- TiReSe4 [P-6m2]: PBE+D3(BJ) cell volume (Z = 1) 121.2 Å³
- Cu5O8 [F-43m]: PET-OMat-S (machine-learned potential) unit cell volume (Z = 4) 565.1 Å³, volume per atom 10.87 Å³
- strontium iron niobate [P4/mmm]: DFT-PBEsol cell volume (Z = 1) 122.1 Å³
- SnSi4Ge5 [I-4m2]: PET-MAD-S 1.6 (machine-learned potential) unit-cell volume 454.8 Å³, number of formula units Z 2
- GeCl2·2H2O [P21/c]: r2SCAN+rVV10 unit cell volume 496.1 Å³, number of formula units Z 4
- HfZrNbN3 [P3m1]: PET-OMat-S (machine-learned potential) conventional cell volume 69.66 Å³, number of atoms in the cell 6
- L11 PtCu [R-3m]: DFT (r2SCAN) unit cell volume (hexagonal axes, Z = 3) 81.66 Å³
- PdNi3 [R-3m]: PET-OMat-S (machine-learned potential) cell volume (hexagonal axes, 12 atoms) 145.0 Å³, volume per atom 12.09 Å³